DFT results

r²SCAN run on Sr2CuAu3Ge4 (P-4m2) finished: Sr 4d partial density of states at the Fermi level per eV per Sr atom = 0.30, Cu 3d partial density of states at the Fermi level per eV per Cu atom = 0.16, Au 5d partial density of states at the Fermi level per eV per Au atom = 0.11, Ge 4s partial density of states at the Fermi level per eV per Ge atom = 0.057, Ge 4p partial density of states at the Fermi level per eV per Ge atom = 0.46
r²SCAN + SOC run on LaAg5F8 (I-4m2), p-type conduction (remark: The undoped crystal's own electrons and holes change the coefficient by 10 μV/K or more up to 10¹⁹ per cm³ at 900 K, and the second set's often at heavier doping and lower temperature too. Those values hang on the gap, and on giving electrons and holes the same relaxation time. r2SCAN usually makes a gap too narrow. HSE06 gives these bands a gap of 2.62 eV; The holes are so heavy that they may hop rather than move in bands, which the calculation assumes) finished: thermopower at 300 K for a doping level of 1e+18 cm⁻³ = 769 μV K⁻¹, thermopower at 300 K for a doping level of 1e+19 cm⁻³ = 570 μV K⁻¹, thermopower at 300 K for a doping level of 1e+20 cm⁻³ = 372 μV K⁻¹, thermopower at 300 K for a doping level of 1e+21 cm⁻³ = 172 μV K⁻¹
r²SCAN run on KSi2N3 (Cmc21), at 300 K finished: lattice thermal conductivity (κ_l) along [100] = 44 W/m·K, lattice thermal conductivity along the b axis = 43 W/m·K, κ_L along c = 46 W/m·K
r²SCAN+rVV10 run on Ba6PS2At3 (C2/m) finished: DOS at the Fermi level (SOC included) = 0.46 per eV per atom
r²SCAN with HSE06 band edges run on SrAl4O7 (C2/c), Si on Al's site, site 8f at 0.17 0.09 0.79, in the growth that favours it most (remark: further charges may be stable) finished: formation energy (E_F = E_g/2) = -0.41 eV
r²SCAN+rVV10 run on NaPb2LaBr8 (P2/m) finished: electron effective mass m* = 2.40 m_0
HSE12 run on MgYAu2Cd2 (P-3m1), +0.5% biaxial strain in the (0001) plane finished: lowest zone-centre optic mode frequency (negative when imaginary) = 49.75 cm^-1
r²SCAN+SOC run on LaLu5IrSe2 (Amm2) finished: calculated band gap E_g = 0.0 eV
r²SCAN+rVV10 run on In9Se8 (R-3m) finished: volume = 31 Å^3/atom
HSE06 run on β1-Cu3Al (Fm-3m), +2% biaxial strain in the (111) plane, other dimensions held finished: calculated band gap E_g = 0.0 eV
r²SCAN run on Zr6MnIn2 (P-62m) finished: Zr–Mn nearest-neighbor distance = 2.70 angstrom, Zr–In nearest-neighbor distance = 3.10 angstrom
r²SCAN run on PdCu12Au3 (P4/mmm) finished: volume = 13 Å^3/atom